Simulation summary

crystal, space group, method, result
aluminum orthoarsenate (AlAsO4), P2_1, r2SCAN meta-GGA, unit cell volume 174.7 Å³; number of atoms in the cell 12
calcium dicarbide-II, -, r2SCAN meta-GGA, unit cell volume (Z = 4) 192.9 Å³